Simulation summary

[r²SCAN+U] Mn3(SeO3)3·H2O (P-1, no. 2): effective mass of electrons = 13.00 m0
[r²SCAN+U] Gd2MgCrO6 (P-1, no. 2): effective mass of electrons = 3.40 m0
[SCAN+rVV10] LiSiNO (R3m, no. 160): effective mass of electrons = 0.47 m0
[r²SCAN+rVV10] Cs2PdH2 (I4/mmm): effective mass of electrons = 0.40 m0
[DFT-r2SCAN] Mg2MnSc2S6 (C2/m, no. 12): effective mass of electrons = 0.76 m0
[r²SCAN+rVV10] RbCaPSe4 (P21/m, no. 11): effective mass of electrons = 0.69 m0
[rMGGAC] CsCl-type strontium telluride, pressure: 3 GPa: effective mass of electrons = 0.39 m0
[r²SCAN+U] CrPaGe2O8 (I-4m2, no. 119): effective mass of electrons = 3.70 m0
[HSE06+D3(BJ)] ordered ScSi0.5Ge0.5Te3 (R3, no. 146): effective mass of electrons = 0.55 m0
[DFT-r2SCAN] Bi2OSe2 (Cmc21): effective mass of electrons = 0.32 m0
[r²SCAN+U+rVV10] Mn2AtCl3 (P-3m1, no. 164): effective mass of electrons = 1.70 m0
[r²SCAN+rVV10] C15H11IO4 (P-1): effective mass of electrons = 11.00 m0